We ran r2SCAN on monoclinic CaSe$_2$ in C2/c, No. 15 and found that its unit cell volume is 311.6 Å³ and its number of formula units Z is 4.
When VCr2 in Fd-3m is calculated with MACE-MPA-0 (machine-learned potential), the unit cell volume is 301.3 Å³ and the number of atoms in the cell is 24.
When tetragonal RuHfPb$_2$O$_6$ in I4/m, No. 87 is calculated with r2SCAN, the cell volume V (Z = 2) is 261.7 Å³ and the volume per atom is 13.09 Å³.
When tetragonal Rh$_2$CrCa in P4/mmm, No. 123 is calculated with SevenNet-l3i5 (machine-learned potential), the unit-cell volume (Z = 1) is 66.34 Å³.
When tetragonal AlLiCl$_4$ in I$\bar{4}$, No. 82 is calculated with r2SCAN+rVV10, the cell volume V is 298.4 Å³ and the number of formula units Z is 2.
We ran PET-MAD-S 1.6 (machine-learned potential) on orthorhombic ZnGeN$_2$ and found that its volume of the conventional unit cell is 181.5 Å³, its number of atoms in the cell is 16 and its volume per atom is 11.35 Å³.
When tetragonal NiPt$_4$Fe$_3$ in I4/mmm, No. 139 is calculated with r2SCAN, the cell volume is 219.6 Å³, the number of atoms in the cell is 16 and the volume per atom is 13.73 Å³.
We ran r2SCAN+rVV10 on monoclinic Pt$_3$MoS$_8$ in C2/m, No. 12 (remark: not the ground state) and found that its cell volume V (Z = 2) is 456.7 Å³.